Calculated properties

Calculations on Ag2PbBi (space group P-6m2) with DFT-r2SCAN yield a net moment of 0.00 μB/formula unit.

Calculations on Na2FeRuSe6 (space group R-3) with DFT (LDA) (remark: another spin order may be lower) yield a net moment of 2.31 μB/formula unit.

With DFT-r2SCAN, we obtain for CoNi (space group Pbcm) a net moment of 2.57 μB/formula unit.

With r2SCAN+rVV10, we obtain for BeCdGe$_2$P$_4$ (space group I-4) a net moment of 0.00 μB/formula unit.

Calculations on Ca$_2$SnSe$_3$ (space group C2/c) with DFT-r2SCAN yield a net moment of 0.00 μB/formula unit.

With DFT (LDA), we obtain for CeIn (space group P4/mmm) a net moment of 0.00 μB/formula unit.

Calculations on Sn$_2$FeTaO$_6$ (space group P4/mmm) with DFT-PBE (remark: another spin order may be lower) yield a net moment of 3.29 μB/formula unit.

Calculations on Ta2CuB2 (space group C2/m) with DFT-r2SCAN yield a net moment of 0.00 μB/formula unit.

Calculations on V$_2$W$_8$Mo$_2$O$_{35}$ (space group P1) with r2SCAN+rVV10 yield a net moment of 0.00 μB/formula unit.

With DFT-r2SCAN, we obtain for Ni$_2$RuWRe$_2$O$_{12}$ (space group Cmmm) (remark: the magnetic order is undecided) a net moment of 4.00 μB/formula unit.

With DFT-r2SCAN, we obtain for HfTiCr$_2$N$_4$ (space group P2/m) (remark: doubtful; another spin order may be lower) a net moment of 4.08 μB/formula unit.

With DFT-r2SCAN, we obtain for potassium dithioferrate (space group C2/m) a net moment of 0.00 μB/formula unit.